r2SCAN gives ThPN3 [Cmcm, #63] an E above hull of 0.0 meV/atom, an atomization energy per atom of 6.26 eV atom⁻¹, a crystallographic density D_x of 7.29 g cm⁻³ and an energy of formation including the spin-orbit interaction of -1.519 eV atom⁻¹. r2SCAN predicts that BaGe7N10 [Pc, #7] has an E above hull of 29 meV/atom, an atomization energy per atom of 4.57 eV atom⁻¹ and a crystallographic density D_x of 5.21 g cm⁻³. r²SCAN+U predicts that Ca3Co(SeO3)4 [I41/a, #88] has an E above hull of 0.0 meV/atom and a crystallographic density D_x of 3.51 g cm⁻³. r²SCAN+rVV10 gives ZnNb4Te8 [F-43m] an E above hull of 20 meV/atom, an atomization energy per atom of 4.28 eV atom⁻¹, a crystallographic density D_x of 6.91 g cm⁻³ and an energy of formation including the spin-orbit interaction of -0.523 eV atom⁻¹. r²SCAN+rVV10 predicts that RbH2ICl8 [P-1, #2] has an E above hull of 32 meV/atom, an atomization energy per atom of 2.20 eV atom⁻¹, a crystallographic density D_x of 2.51 g cm⁻³ and an energy of formation including the spin-orbit interaction of -0.745 eV atom⁻¹. r2SCAN gives BaCa2Y [P4/mmm, #123] an E above hull of 115 meV/atom, an atomization energy per atom of 2.47 eV atom⁻¹ and a crystallographic density D_x of 2.85 g cm⁻³. r²SCAN+rVV10 gives C12H8Ag2N4 [C2/c, #15] an E above hull of 222 meV/atom, an atomization energy per atom of 5.19 eV atom⁻¹ and a crystallographic density D_x of 2.70 g cm⁻³. r2SCAN predicts that Pm(CN2)Cl [P21/m, #11] (remark: 4f levels left out) has an E above hull of 0.0 meV/atom and a crystallographic density D_x of 4.85 g cm⁻³. r²SCAN+U+rVV10 predicts that RbYCo2Cl8 [C2/m, #12] has an E above hull of 86 meV/atom and a crystallographic density D_x of 2.80 g cm⁻³. r²SCAN+rVV10 predicts that K3Ca2PaSe6 [C2/m, #12] has an E above hull of 0.0 meV/atom, an atomization energy per atom of 4.40 eV atom⁻¹, a crystallographic density D_x of 4.27 g cm⁻³ and an energy of formation including the spin-orbit interaction of -1.885 eV atom⁻¹. r²SCAN+rVV10 predicts that C17H13ClO2 [P21, #4] has an E above hull of 239 meV/atom, an atomization energy per atom of 5.19 eV atom⁻¹ and a crystallographic density D_x of 1.45 g cm⁻³. r²SCAN+U gives Li2CrTiO4 [Pnma, #62] an E above hull of 37 meV/atom and a crystallographic density D_x of 4.06 g cm⁻³.